| Compound | Space group | Method | Result |
|---|---|---|---|
| rhombohedral SrNiAgZn | #160 | SCAN+rVV10 | cell volume (hexagonal axes, Z = 3) 252.9 Å³ |
| Cu2FeF9 | P-3m1 | r²SCAN+U | cell volume (12 atoms) 160.0 Å³ |
| orthorhombic CaYAlO4 | #36 | r2SCAN | cell volume 314.7 Å³; number of atoms in the cell 28; volume per atom 11.24 Å³ |
| orthorhombic Fe4Ni5Pt | #38 | r2SCAN | cell volume 231.8 Å³; number of formula units Z 2; volume per atom 11.59 Å³ |
| cubic Na2OsZnC6N6 | #225 | MACE-MPA-0 (machine-learned potential) | cell volume 1209 Å³; number of atoms in the cell 64 |
| LiTlSiF6 | P312 | r2SCAN | cell volume (9 atoms) 131.1 Å³ |
| Ba5Ga6O14 | Cmc21 | r2SCAN | cell volume (Z = 4) 1621 Å³ |
| orthorhombic Hf2Ti2NbC2N3 | #44 | SevenNet-0 (machine-learned potential) | cell volume 220.8 Å³; number of atoms in the cell 20 |
| Ba4Co3O9 | Imm2 | r²SCAN+U | cell volume 460.8 Å³; number of formula units Z 2; volume per atom 14.40 Å³ |
| orthorhombic HfSn2SiO8 | #59 | r2SCAN | cell volume 264.9 Å³; number of formula units Z 2; volume per atom 11.04 Å³ |
| monoclinic Mn2GaAl(AsO4)4 | #5 | HSE06 | cell volume 758.9 Å³; number of atoms in the cell 48 |
| monoclinic Sb2OS2 | #12 | r²SCAN+D3(BJ) | cell volume (Z = 4) 436.1 Å³ |
| MoP | P63/mmc | SevenNet-0 (machine-learned potential) | cell volume 58.74 Å³; number of atoms in the cell 4; volume per atom 14.68 Å³ |
| rhombohedral AuInPd | #166 | HSE06 | cell volume (hexagonal axes, 18 atoms) 346.5 Å³ |
| cubic Pb2ZnWO6 | #225 | AM05 | cell volume 505.5 Å³; number of atoms in the cell 40 |
| orthorhombic Pt5Pd | #65 | HSE06 | cell volume 180.7 Å³; number of formula units Z 2 |
| perovskite SrGeO3 | - | r²SCANh | cell volume 54.45 Å³; number of formula units Z 1 |
| KGdSiS4 | P21 | r2SCAN | cell volume (Z = 2) 351.8 Å³; volume per atom 25.13 Å³ |
| orthorhombic Cd4HgS5 | #44 | Stillinger-Weber (force field) | cell volume 497.9 Å³; number of atoms in the cell 20 |
| tetragonal NpMn2Si2 | #123 | PBEsol | cell volume (Z = 2) 148.3 Å³; volume per atom 14.83 Å³ |
| orthorhombic YCoGa2 | #63 | SG4 | cell volume (16 atoms) 267.2 Å³; volume per atom 16.70 Å³ |
| triclinic Mo2RuTe4 | #2 | r2SCAN | cell volume (14 atoms) 362.6 Å³ |
| hexagonal Ir2SnSb | #187 | r2SCAN | cell volume (4 atoms) 77.76 Å³ |
| orthorhombic Ac2Ni2O5 | #47 | r²SCAN+U | cell volume (9 atoms) 119.5 Å³ |
| zinc blende SnC | #216 | PBEsol | cell volume 127.6 Å³; number of formula units Z 4 |
| rhombohedral FeB2 | #166 | MACE-MPA-0 (machine-learned potential) | cell volume (hexagonal axes) 133.4 Å³; number of atoms in the cell 18 |
| Zn3PtSn8 | Pm-3m | LDA | cell volume (Z = 1) 275.8 Å³ |
| orthorhombic CH3LiO3 | #33 | r²SCAN+rVV10 | cell volume (32 atoms) 292.8 Å³ |
| tetragonal Cd2OSe | #122 | r2SCAN | cell volume 345.0 Å³; number of formula units Z 4 |
| rhombohedral Ca2Zn3STe4 | #160 | r²SCAN-L | cell volume (hexagonal axes, 30 atoms) 950.9 Å³ |
| monoclinic NiZn2Al | #10 | r2SCAN | cell volume 1046 Å³; number of atoms in the cell 80 |
| trigonal PbNbAsO6 | #149 | MACE-MPA-0 (machine-learned potential) | cell volume (Z = 1) 129.1 Å³; volume per atom 14.34 Å³ |